Simulation summary

Calculations on ordered Hf0.5Ti0.5NiSn (P-4m2, tetragonal) with PBEsol yield a G_VRH of 78.30 GPa, a Hill Young's modulus EH of 197.7 GPa, a frequency of the highest optical mode at Γ in the computed cell of 254.1 cm^-1, a ΔE_mix vs. F-43m HfNiSn and F-43m TiNiSn of 10.76 meV atom⁻¹, a Poisson's ratio (Hill) of 0.262 and a polycrystalline longitudinal elastic wave velocity vl of 5.159 km s⁻¹.
With PET-OMAD-S (machine-learned potential), we obtain for TiWMoAl (F-43m, cubic) a G_VRH of 32.80 GPa, a Hill Young's modulus EH of 93.10 GPa, an elastic constant C11 of 203.3 GPa, an elastic constant C12 of 186.3 GPa, an elastic constant C44 of 73.59 GPa and a Poisson's ratio (Hill) of 0.419.
With PET-OMAD-S (machine-learned potential), we obtain for NaLaS2 (R-3m, rhombohedral) a G_VRH of 20.09 GPa, a Hill Young's modulus EH of 54.55 GPa, an elastic constant C11 of 97.70 GPa, an elastic constant C12 of 52.38 GPa, an elastic constant C13 of 48.49 GPa and an elastic constant C33 of 83.44 GPa.
With PET-OMAD-S (machine-learned potential), we obtain for Ni3OsAl4 (Im-3m, cubic) a G_VRH of 85.65 GPa, a Hill Young's modulus EH of 221.5 GPa, a frequency of the highest optical mode at Γ in the computed cell of 405.2 cm^-1, a ΔE_mix vs. Pm-3m OsAl and Pm-3m NiAl of -22.83 meV atom⁻¹, a Poisson's ratio (Hill) of 0.293 and a polycrystalline longitudinal elastic wave velocity vl of 6.032 km s⁻¹.
Calculations on rock-salt BaSe (Fm-3m) (-2% biaxial strain in the (001) plane) with PBEsol yield a G_VRH of 24.02 GPa, a Hill Young's modulus EH of 61.56 GPa, a strain energy Es of 10.37 meV atom⁻¹, a mean in-plane stress (negative in compression) of -2.384 GPa and a Poisson's ratio (Hill) of 0.281.
With PET-OMAD-S (machine-learned potential), we obtain for TiCu (Pnma, orthorhombic) a G_VRH of 46.62 GPa, a Hill Young's modulus EH of 124.9 GPa, a Poisson's ratio (Hill) of 0.340, a polycrystalline longitudinal elastic wave velocity vl of 5.348 km s⁻¹, a S-wave velocity of the polycrystalline material of 2.636 km s⁻¹ and a θD^el of 367.5 K. Measurements on Cu0.5Ti0.5 (alloy, amorphous) find a Debye temperature of 326 K (calorimetric, melt-spun ribbon, from low-temperature T^3 term, pulse calorimetry). Measurements on TiCu (amorphous) find a Young's modulus of 96.7 GPa (293 K) and a Poisson's ratio of 0.36 (293 K).
With SevenNet-l3i5 (machine-learned potential), we obtain for TiPdSi2 (Pmc21, orthorhombic) (remark: doubtful: it relaxed to a cell whose proportions differ from the given one's by over 8%) a G_VRH of 34.42 GPa and a Hill Young's modulus EH of 93.35 GPa.
Calculations on chalcopyrite CuAlS2 (I-42d) with PBEsol yield a G_VRH of 35.92 GPa, a Hill Young's modulus EH of 95.23 GPa, an elastic constant C11 of 119.7 GPa, an elastic constant C12 of 74.05 GPa and an elastic constant C13 of 77.06 GPa.
Calculations on NaYSe2 (R-3m, rhombohedral) with PET-OMAD-S (machine-learned potential) yield a G_VRH of 24.74 GPa, a Hill Young's modulus EH of 61.09 GPa, an elastic constant C11 of 84.21 GPa, an elastic constant C12 of 22.02 GPa, an elastic constant C13 of 20.26 GPa and an elastic constant C33 of 57.46 GPa.
With LDA, we obtain for GaBP2 (P-4m2, tetragonal) a G_VRH of 83.62 GPa, a Hill Young's modulus EH of 204.9 GPa, an elastic constant C11 of 241.3 GPa, an elastic constant C12 of 39.86 GPa, an elastic constant C13 of 79.95 GPa and an elastic constant C33 of 240.0 GPa.
Calculations on ScRh3B (Pm-3m) with PET-OMAD-S (machine-learned potential) yield a G_VRH of 93.84 GPa, a Hill Young's modulus EH of 243.6 GPa, an elastic constant C11 of 380.7 GPa, an elastic constant C12 of 110.8 GPa, an elastic constant C44 of 73.33 GPa and a Poisson's ratio (Hill) of 0.298.
With BLYP, we obtain for KYO2 (R-3m, rhombohedral) a G_VRH of 49.76 GPa, a Hill Young's modulus EH of 123.0 GPa, an elastic constant C11 of 183.2 GPa, an elastic constant C12 of 49.38 GPa and an elastic constant C13 of 27.92 GPa.
Calculations on CdAl2O4 (Fd-3m, cubic) (with the lattice vectors of ZnAl2O4) with PET-OMat-S (machine-learned potential) yield a G_VRH of 57.09 GPa, a Hill Young's modulus EH of 160.1 GPa, an elastic constant C11 of 314.7 GPa, an elastic constant C12 of 250.4 GPa, an elastic constant C44 of 83.88 GPa and a Poisson's ratio (Hill) of 0.402.
With PET-OMAD-S (machine-learned potential), we obtain for LaAgSb2 (P4/nmm) a G_VRH of 28.71 GPa, a Hill Young's modulus EH of 75.28 GPa, an elastic constant C11 of 108.9 GPa, an elastic constant C12 of 58.09 GPa, an elastic constant C13 of 44.72 GPa and an elastic constant C33 of 90.90 GPa.
Calculations on rock-salt PbSe with PBE yield a G_VRH of 26.70 GPa, a Hill Young's modulus EH of 67.27 GPa, an elastic constant C11 of 113.4 GPa, an elastic constant C12 of 13.32 GPa, an elastic constant C44 of 17.05 GPa and a Poisson's ratio (Hill) of 0.260. When it is measured, the shear modulus is 25.9 GPa (clausthalite), the Young's modulus is 64.8 GPa, the C11 is 123.7 GPa (rock salt, 298 K), the C12 is 19 GPa (cubic), the C44 is 15.91 GPa (298 K) and the Poisson's ratio is 0.29 (rock salt, ultrasonic sound velocity).
Calculations on VTiC (R3m) with PET-MAD-S 1.6 (machine-learned potential) yield a G_VRH of 49.88 GPa, a Hill Young's modulus EH of 135.9 GPa, an elastic constant C11 of 332.2 GPa, an elastic constant C12 of 86.41 GPa, an elastic constant C13 of 93.86 GPa and an elastic constant C33 of 273.6 GPa.